DFT results

ScSbO3 [R3m, rhombohedral]; r2SCAN meta-GGA; unit cell volume (hexagonal axes) 222.9 Å³; number of formula units Z 3
C15 TmPt2; B3LYP; unit-cell volume (24 atoms) 456.2 Å³
PbPtF4 [I4/mcm, tetragonal]; r2SCAN meta-GGA; cell volume V (24 atoms) 382.3 Å³; volume per atom 15.93 Å³
FrRbSeS3 [Cm]; SG4; unit cell volume (12 atoms) 367.9 Å³; volume per atom 30.65 Å³
Li6NCl3 [I4/m, tetragonal]; PET-OMat-S (machine-learned potential); unit cell volume (Z = 2) 315.3 Å³; volume per atom 15.77 Å³
Pr3Pd2Ge3 [Cmcm, orthorhombic]; r2SCAN meta-GGA; volume of the conventional unit cell (32 atoms) 745.3 Å³; volume per atom 23.29 Å³
WP2 [Cmc21]; PET-MAD-S 1.6 (machine-learned potential); unit-cell volume 177.6 Å³; number of formula units Z 4
body-centered cubic Sr; DFT (PBEsol); volume of the conventional unit cell (2 atoms) 102.3 Å³
Ta2O5 [C2/m]; RPBE; volume of the conventional unit cell (14 atoms) 261.9 Å³
CaVHO2 [I4/mcm, tetragonal]; HSE06 hybrid DFT; unit cell volume 211.6 Å³; number of atoms in the cell 20
Mg2Cd2S3Se [Pmmm, orthorhombic]; DFT-LDA; volume of the conventional unit cell 152.5 Å³; number of formula units Z 1
In4As3Bi [P-43m, cubic]; HSE06 hybrid DFT; cell volume (8 atoms) 246.2 Å³
LiAl3Ti2O9 [P-3, trigonal]; DFT (PBEsol); unit cell volume (Z = 2) 279.3 Å³
Mg2ScTiIr2Zn2 [P-4m2, tetragonal]; r2SCAN+SOC; unit-cell volume 126.4 Å³; number of atoms in the cell 8; volume per atom 15.79 Å³
PdCu8 [I4/mmm]; EAM (force field); volume of the conventional unit cell 219.5 Å³; number of atoms in the cell 18
Sr3In3Al2 [Cmcm, orthorhombic]; r2SCAN meta-GGA; unit cell volume 943.4 Å³; number of atoms in the cell 32